When TiZn16 (space group Cmcm) is calculated with r2SCAN, the ρλ figure of merit along the worst transport axis is 29.4 ×10⁻¹⁶ Ω m².
When butter of antimony (space group P-31m, No. 162) is calculated with rVV10, the computed direct band gap is 2.330 eV.
We ran r2SCAN on Sr₂PtAgZn₆ (space group C2/m, No. 12) and found that its unscreened Drude plasma energy is 4.09 eV, its lowest bare plasma energy over all polarisations is 3.34 eV, its lowest plasmon excitation energy is 10.39 eV, its plasmonic FOM (−Re ε/Im ε) at 633 nm is 0.84, its solar absorptance αs (opaque) is 29 % and its visible transmittance T_vis at a film thickness of 10 nm is 34 %.
When L12 FePd₃ is calculated with r2SCAN (remark: metallic, and in good metals electrons carry most of the heat), the B/G ratio is 2.55, the speed of sound (longitudinal) is 5.13 km s⁻¹, the transverse sound velocity is 2.60 km s⁻¹, the average sound velocity is 2.92 km s⁻¹, the θD is 357 K and the minimum lattice thermal conductivity κ_min is 0.97 W/mK.